Calculated properties

Formula & Symmetry & Theory & Remark & Total spin moment [μB/formula unit] \\
\hline
SnReSSe3 & Pm & r2SCAN+SOC & another spin order may be lower & 1.51 \\
Cu2CdGeTe2S2 & C2 & DFT-r2SCAN & - & 0.00 \\
WFePtNi & P4mm & DFT-PBE & another spin order may be lower & 3.36 \\
In4Sb3As & P-43m & r2SCAN+rVV10 & - & 0.00 \\
SbI & C2/m & r2SCAN+rVV10 & - & 0.00 \\
MgSc2Cl6 & Fdd2 & DFT-r2SCAN & - & 0.00 \\
W2NiP3 & C2/m & DFT-r2SCAN & - & 0.00 \\
Zr2Co2In & P4/mbm & DFT-PBE & - & 0.00 \\
SrHgO2 & R-3m & r2SCAN+rVV10 & - & 0.00 \\
NbIrCoAl & F-43m & DFT-HSE06 & - & 2.0 \\
Sr2CuCoO6 & P4/mmm & DFT-PBE & another spin order may be lower & 3.07 \\
MnFeB8 & P2/m & TPSS & - & 0.47 \\
1T-SnSe2 & P-3m1 & rev-vdW-DF2 & - & 0.00 \\
Cs2RbVO3 & P21/c & PBE+U & - & 0.00 \\
FeCoPdNi & Pmmm & DFT-PBE & another spin order may be lower & 5.61 \\
Fe2P-type MnFeP & - & DFT (LDA) & - & 4.07 \\
YScCl6 & R3 & r2SCAN+rVV10 & - & 0.00 \\
full-Heusler HfMnRh2 & - & DFT-r2SCAN & - & 4.85 \\
AuGa2 & Fm-3m & DFT-r2SCAN & - & 0.00 \\
Li2VSiO5 & P4/nmm & DFT-r2SCAN & - & 1.00 \\
MgYCo4 & F-43m & DFT-PBEsol & - & 4.62 \\
Y2BiSb & R-3m & DFT-r2SCAN & - & 0.00 \\
SmAgAuGa2 & P4/nmm & DFT-r2SCAN & another spin order may be lower & 5.93 \\
ScNi3 & P-4m2 & DFT-r2SCAN & - & 0.65 \\
MnGa4 & Im-3m & DFT-r2SCAN & - & 0.00 \\
CaEu2AsCl3 & P4/mmm & r2SCAN+rVV10 & - & 14.0 \\
LaInTe2 & Pmmn & DFT-HSE06 & - & 0.00 \\
Al3Si & Cmmm & DFT-r2SCAN & - & 0.00 \\
EuMn3InAl7Te16 & P1 & DFT-HSE06 & the magnetic order is undecided & 12.00 \\
Cs2V2HF5 & Cmcm & r2SCAN+U & - & 0.00 \\
Ho2GaSi & P21/m & DFT-r2SCAN & 4f moments left out; the magnetic order is undecided & 0.34 \\
YAuSi & P-62m & DFT-r2SCAN & - & 0.00 \\